Calculated properties

Crystal & Case & Functional & Remark & Vertical level above valence band (charge 0 to +1) [eV] & Vertical level below conduction band (charge 0 to +1) [eV] & Vertical level above valence band (charge -1 to 0) [eV] & Vertical level below conduction band (charge -1 to 0) [eV] & Vertical level above valence band (charge -1 to -2) [eV] & Vertical level below conduction band (charge -1 to -2) [eV] \\
\hline
non-crystalline O$_{0.625}$Al$_{0.25}$Hf$_{0.125}$ & carbon-on-oxygen substitution, arithmetic mean over sites & HSE06 & this method missed its lab check; a learned potential made the glass & 1.28 & 4.45 & 1.36 & 4.37 & 4.96 & 0.77 \\